DFT results

Sc2Ir5GaSi2 (P4/mbm, No. 127) | r²SCAN | bare intraband plasma frequency ħω_p 4.07 eV | smallest principal value of unscreened ħω_p 1.88 eV | energy of the lowest plasmon mode 20.11 eV | solar absorptance of an opaque sample 44 % | visible light transmission (VLT) through a 10 nm film 27 % | hyperbolic bandwidth 0.07 eV
La4Pd3Si (Pmm2, No. 25) | r²SCAN | distance between the nearest palladium and silicon atoms 2.78 Å | dNN(Pd–Pd) 2.95 Å | distance between the nearest lanthanum and palladium atoms 3.08 Å | distance between the nearest lanthanum and silicon atoms 3.12 Å
Cu5Si2S7 (C2, No. 5) | r²SCAN | ΔEf -0.55 eV atom⁻¹
BaGaSbO5 (C2/c, No. 15), conduction-band electrons | r2SCAN + SOC | Seebeck coefficient S at T = 900 K and doping concentration 1e+18 cm⁻³ -500 uV/K | Seebeck coefficient S at T = 900 K and doping concentration 1e+19 cm⁻³ -304 uV/K | Seebeck coefficient S at T = 900 K and doping concentration 1e+20 cm⁻³ -130 uV/K
YCuTe2 (P3m1), Cu vacancy | HSE | (0/-1) level relative to the valence band maximum 0.02 eV | (0/-1) level's depth below the conduction band minimum 1.10 eV
BaCo2N2 (I4/mcm, No. 140) | r2SCAN+rVV10 | calculated density 5.82 g cm⁻³ | energy above the convex hull of competing phases 54 meV atom⁻¹ | cohesive energy (E_coh) 4.76 eV atom⁻¹ | DOS(EF) 0.21 per eV per atom
Co2Al3 (P-3m1, No. 164) | r²SCAN | root-mean-square Fermi speed ⟨v_F²⟩^(1/2) 4.03 10⁵ m/s | ħω_p,a 4.95 eV | intraband plasma frequency for b-axis polarisation 4.95 eV | plasma frequency ωp along c 4.36 eV
CuCoP (P4/nmm, No. 129) | HSE | electronic DOS in a window of about ±0.2 eV centered on the Fermi energy 0.323 states/eV per atom | spin polarization ratio near the Fermi energy 53.34 % | highest spin magnetic moment among all atomic sites 0.739 Bohr magnetons
CaLaAg3 (Cmcm, No. 63) | r²SCAN | average Bader volume of Ca 16.2 Å3 | average Bader volume of La 24.2 Å3 | average Bader volume of Ag 29.3 Å3
Cu2SiO3 (Cmc2_1, No. 36), +0.8% biaxial strain parallel to (100) | rVV10 | average volume per atom 13.4 Å^3/atom
La3Mg (Pm-3m, No. 221) | r²SCAN | real dielectric function ε1(633 nm) -18 | Im(ε) at 633 nm 22
LaZnInS3 (Pnma, No. 62) | r²SCAN | E_hull 100 meV atom⁻¹ | cohesive energy (E_coh) 4.17 eV atom⁻¹ | calculated density 4.74 g cm⁻³